First-principles data

Task: estimate the vdW-DF-C09 result for TaIrCuIn [F-43m].
Answer: lowest zone-center optical phonon frequency (negative if imaginary) 116.9 cm-1

Q: What does r2SCAN give for W2VTaS8 [Imm2, #44]?
A: The magnetic moment is 0.16 μB per atom.

Q: What does HSE06 give for RbNa8Ga3P6 [Pnma]?
A: The calculated minimum vertical gap between the valence and conduction bands is 1.64 eV and the calculated electronic band gap E_g with SOC included is 1.44 eV.

Q: What does r²SCAN+rVV10 give for RaSn2Cl6 [C2/m, #12]?
A: The V_zz(Ra) is 7.51 ×10²¹ V/m², the Ra quadrupolar asymmetry parameter η_Q is 0.26, the V_zz(Sn) is -14.6 ×10²¹ V/m² and the Sn quadrupolar asymmetry parameter η_Q is 0.02.

Task: estimate the r²SCAN+rVV10 result for Rb2RuBr6 [Fm-3m, #225].
Answer: magnetization 0.085 T

Task: estimate the r²SCAN with HSE06 band edges result for sulfur-site nitrogen in Zn2OS [I-42d, #122] (at the defect's most favorable μ limit).
Answer: formation energy at the VBM for charge state +3 1.20 eV, formation energy at the VBM for charge state +2 1.15 eV, formation energy at the VBM for charge state +1 1.70 eV, formation energy at the VBM for charge state 0 2.32 eV and formation energy at the VBM for charge state -1 3.28 eV

Task: estimate the r²SCAN+U result for Li2VSiO5 [P4/nmm, #129].
Answer: mean V spin moment together with the spin it induces in its surroundings 1 Bohr magnetons

Q: What does r2SCAN give for Sc2Si9B36C [Cm, #8]?
A: The bulk modulus K is 173 GPa.

Q: What does r²SCAN+U give for LaCr2AmO6 [Pmc21]?
A: The electron effective mass along the b axis is 9.5 mₑ and the electron effective mass m_e* along the c direction is 14 mₑ.

Q: What does r²SCAN + SOC give for MgCrSe2 [P4/mmm, #123]?
A: The magnetic anisotropy constant K is 0.16 MJ/m³ and the magnetocrystalline energy is 0.079 meV per magnetic atom.

Task: estimate the r²SCAN+rVV10 result for the (131) surface of La6P5F [C2/m, #12] (La6P5F termination above La6P5F).
Answer: E_surf 0.82 J m-2

Task: estimate the r2SCAN result for RuCo4Al5 [Cmmm, #65] (-0.8% equibiaxial strain in (001)).
Answer: distance from ruthenium to the furthest atom in its first coordination sphere 2.508 Å and strain perpendicular to the (001) plane 0.554 %

Q: What does r2SCAN give for V2AlC MAX phase [P63/mmc, #194]?
A: The sum of the elastic compliance constants s11 and s12 at 0 K is 2.69 1/TPa, the 0 K compliance matrix element S13 is -0.82 1/TPa and the 0 K compliance matrix element S33 is 3.45 1/TPa.

Task: estimate the r²SCAN+rVV10 result for a neutral bismuth vacancy (site 4 of 4) in GeBi4S7 [Cm, #8] (relative to the pure elements, supercell of 36 atoms).
Answer: formation energy 1.48 eV

Task: estimate the r2SCAN result for the (101) surface of BaMgSi [P4/nmm, #129] (Ba termination above Mg).
Answer: mean in-plane tensile surface stress 1.1 N/m

Task: estimate the PBEsol result for MgAgInSe2S [Cm, #8].
Answer: polycrystalline shear modulus in the Voigt-Reuss-Hill approximation 14.28 GPa, Young's modulus (Voigt–Reuss–Hill average) 39.35 GPa, ω_max(Γ) of the simulation cell 316.1 cm-1, formation energy referenced to the Cm phases of MgAgInSe3 and MgAgInS3 11.8 meV/atom, Poisson's ratio (Voigt–Reuss–Hill average) 0.378 and polycrystalline P-wave velocity 3.930 km/s

Task: estimate the r2SCAN result for HfCo3B2 [P6/mmm, #191].
Answer: formation energy -0.49 eV/atom

Q: What does HSE06 give for interstitial H in Sr3Al3Ge2SbO14 [P321]?
A: The (+/−) transition level above the valence band is 4.13 eV and the (+/−) transition level below the conduction band is 1.34 eV.

Q: What does r²SCAN+rVV10 give for LaY2As3 [Immm, #71]?
A: The 5d-projected electron count per La site in the occupied bands is 2.0, the 4f-projected electron count per La site in the occupied bands is 0.2, the occupied La 4f band centre relative to E_F is -1.44 eV, the 4d-projected electron count per Y site in the occupied bands is 1.9, the 4s-projected electron count per As site in the occupied bands is 1.5 and the occupied As 4s band centre relative to E_F is -10.03 eV.

Q: What does r²SCAN+rVV10 give for BiIn3S4 [Cc, #9]?
A: The density is 5.57 g/cm³, the signed distance to the hull of all other phases (positive above) is 118 meV/atom and the cohesive energy is 3.39 eV/atom.

Task: estimate the r²SCAN + SOC result for electron carriers in Ba7Cl2F12 [P-6, #174].
Answer: S (300 K, doping 1e+18 cm⁻³) -442 μV K⁻¹, S (300 K, doping 1e+19 cm⁻³) -249 μV K⁻¹ and S (300 K, doping 1e+20 cm⁻³) -90 μV K⁻¹

Task: estimate the r2SCAN result for La2NiN [Cmcm, #63].
Answer: imaginary part of the interband dielectric function at 3 eV 9.5 and imaginary part of the interband dielectric function at 5 eV 6.6

Task: estimate the r2SCAN result for A15 W3Si [Pm-3n].
Answer: energy below which phonons contribute half of the electrical resistivity at 77 K 16 meV

Q: What does r²SCAN+U give for CdUF6 [Fm-3m, #225]?
A: The U atomic magnetic moment μ(U) is 1.67 Bohr magnetons.